Computed values

DFT (LDA) gives Ca3NP (P6_3/mmc, no. 194) a conventional cell volume of 201.0 Å³ and a number of atoms in the cell of 10.
DFT (PBEsol) gives AlBNP (Pmm2, no. 25) a conventional cell volume (Z = 1) of 44.30 Å³.
DFT (r2SCAN) predicts that In2AlSbAs2 (Imm2, no. 44) has a conventional cell volume (Z = 2) of 344.0 Å³.
PET-OMAD-S (machine-learned potential) gives In5CN4 (I4/m, no. 87) a conventional cell volume (Z = 2) of 256.1 Å³.